Computed values

crystal; symmetry; case; functional; result
NaNiUS3; Cmcm, no. 63; -; r2SCAN meta-GGA; "energy above the hull (EAH) 10 meV/atom; E_coh 4.74 eV per atom; electronic DOS g(EF) 0.29 per eV per atom; unrenormalized Sommerfeld coefficient γ0 4.08 mJ/(mol K²); mass density 5.53 g/cm3; formation energy E_f calculated with spin–orbit coupling (SOC) -1.403 eV per atom"
Y4CoBi; C2/c; -; r2SCAN meta-GGA; "energy above the hull (EAH) 67 meV/atom; E_coh 4.29 eV per atom; electronic DOS g(EF) 0.41 per eV per atom; unrenormalized Sommerfeld coefficient γ0 5.82 mJ/(mol K²); mass density 6.17 g/cm3; formation energy E_f calculated with spin–orbit coupling (SOC) -0.365 eV per atom"
Co2Ni3Al2(110); C2/m, no. 12; film 9.8 angstroms in thickness; PBEsol+DMFT; Sommerfeld constant 63.882 mJ/(mol K²)
Rb2PdAgF6; Fm-3m, no. 225; -; PBEsol+DMFT; Sommerfeld constant 32.18 mJ/(mol K²)
ScZrP2; P4/mmm; -; r2SCAN meta-GGA; "energy above the hull (EAH) 7 meV/atom; E_coh 5.75 eV per atom; electronic DOS g(EF) 0.33 per eV per atom; unrenormalized Sommerfeld coefficient γ0 3.16 mJ/(mol K²); mass density 4.43 g/cm3"
BaNiGe; Pnma, no. 62; -; r2SCAN meta-GGA; "heat capacity at 50 K and constant volume 33.3 J/(mol K); heat capacity at 100 K and constant volume 54.6 J/(mol K); heat capacity at 200 K and constant volume 68.1 J/(mol K); heat capacity at 298 K and constant volume 71.4 J/(mol K); heat capacity at 600 K and constant volume 74.1 J/(mol K); heat capacity at 1000 K and constant volume 74.4 J/(mol K)"
CoSe; P63/mmc, no. 194; -; DFT (PBEsol); "lowest optical phonon frequency at Γ (imaginary shown as negative) 94.28 cm⁻¹; mean coefficient of linear thermal expansion at room temperature 14.12 10⁻⁶/K; linear thermal expansivity normal to the c-axis at room temperature 17.70 10⁻⁶/K; Grüneisen parameter at room temperature 2.288; constant-pressure heat capacity (Cp) at room temperature 49.94 J/(mol K); S_298.15 68.44 J/(mol K)"
Nb5Si3N; P63/mcm; -; r2SCAN meta-GGA; "energy above the hull (EAH) 3 meV/atom; E_coh 6.52 eV per atom; electronic DOS g(EF) 0.35 per eV per atom; unrenormalized Sommerfeld coefficient γ0 7.38 mJ/(mol K²); mass density 7.14 g/cm3"
BaSeS2; P-421m, no. 113; -; r2SCAN+rVV10; "heat capacity at 50 K and constant volume 35.6 J/(mol K); heat capacity at 100 K and constant volume 65.2 J/(mol K); heat capacity at 200 K and constant volume 86.8 J/(mol K); heat capacity at 298 K and constant volume 93.2 J/(mol K); heat capacity at 600 K and constant volume 98.0 J/(mol K); heat capacity at 1000 K and constant volume 99.2 J/(mol K)"
V12Ge3P; Pmmm; -; r2SCAN meta-GGA; "energy above the hull (EAH) 8 meV/atom; E_coh 4.91 eV per atom; electronic DOS g(EF) 1.23 per eV per atom; unrenormalized Sommerfeld coefficient γ0 46.6 mJ/(mol K²); mass density 6.87 g/cm3"
Ba6PdP2N; P21/c; -; r2SCAN+rVV10; "energy above the hull (EAH) 65 meV/atom; E_coh 3.84 eV per atom; electronic DOS g(EF) 0.09 per eV per atom; unrenormalized Sommerfeld coefficient γ0 2.1 mJ/(mol K²); mass density 5.01 g/cm3"
Ti2MoPt; Fm-3m, no. 225; -; DFT (PBEsol); "lowest optical phonon frequency at Γ (imaginary shown as negative) 185.8 cm⁻¹; mean coefficient of linear thermal expansion at room temperature 7.056 10⁻⁶/K; Grüneisen parameter at room temperature 1.745; constant-pressure heat capacity (Cp) at room temperature 94.00 J/(mol K); S_298.15 114.84 J/(mol K)"